Calculated properties

crystal  space group  case  method  remark  result
LiTaO3 (10−10)/Co (0001) interface  -  -  r2SCAN+rVV10  this method failed a lab check: a work of adhesion's change between two substrates  work of separation 1.22 J/m²; work of adhesion (at most twice the metal's surface energy) 1.22 J/m²; contact angle 121 degrees
Ta2C (01−11)/Ni (111) interface  -  -  r2SCAN+rVV10  -  spacing 2.01 Å
RbGaSbH  P3m1  -  r2SCAN+rVV10  -  energy above hull 0.0 meV/atom; cohesive energy 2.67 eV/atom; density 4.49 g/cm³; formation energy with spin-orbit coupling -0.426 eV/atom
monoclinic ZnNiScO4  C2/c, #15  -  r2SCAN+U  -  rms displacement along one axis at 298 K (Zn) 0.076 Å; rms displacement along one axis at 298 K (Ni) 0.061 Å; rms displacement along one axis at 298 K (Sc) 0.070 Å; rms displacement along one axis at 298 K (O) 0.073 Å
LaCdPO  R-3m  -  r2SCAN shifted to the HSE06 gap  -  computed onset above band gap 0.56 eV; onset of direct absorption at 10 per μm 3.03 eV; direct absorption at 589 nm 0.00 per μm; efficiency of an ideal solar cell 0.5 μm thick by direct absorption 8.3 %
monoclinic Ga2AlTe3  C2/m, #12  -  r2SCAN+rVV10  -  rms displacement at 298 K (Ga, a) 0.139 Å; rms displacement at 298 K (Ga, b) 0.121 Å; rms displacement at 298 K (Ga, c) 0.132 Å; rms displacement at 298 K (Al, a) 0.128 Å; rms displacement at 298 K (Al, b) 0.118 Å; rms displacement at 298 K (Al, c) 0.126 Å
trigonal TaNbVN3  P3m1, #156  +1.5% biaxial strain in the (0001) plane  r2SCAN  -  lattice constant a 2.934 Å; lattice constant c 8.366 Å; density 9.764 g/cm³; mean distance to the nearest neighbour 2.178 Å; shortest distance from N to its first shell of neighbours 2.133 Å; longest distance from N to its first shell of neighbours 2.234 Å
trigonal LiMnFeF6(11-20) surface  P321, #150  top layer half a layer of F, then Li, from the bulk band edges  r2SCAN+U  -  surface ionization energy 7.05 eV
orthorhombic Sc5AuSb2  Pbam, #55  -  r2SCAN  -  formation energy -0.83 eV per atom
tetragonal La6FeBr10  P41, #76  57Fe Mössbauer spectroscopy  r2SCAN+rVV10  -  isomer shift against α-iron (Fe) -0.57 mm/s; quadrupole splitting (Fe) 2.89 mm/s; field gradient Vzz (Fe) 17.3 ×10²¹ V/m²; field gradient's asymmetry (Fe) 0.08
monoclinic Cu5Mo4O12(010) surface  C2/m, #12  -  r2SCAN  -  surface energy 0.81 J/m²
triclinic Ca2SnSiO4I2  P-1, #2  -  r2SCAN  -  volume 22.2 Å³ per atom